Formula, Space group, Case, Method, Remark, Calculated energy gap [eV]
Ru6Cu2IrCo6, Cm, -1.6% uniaxial strain along [001], DFT-r2SCAN, not the ground state, 0.00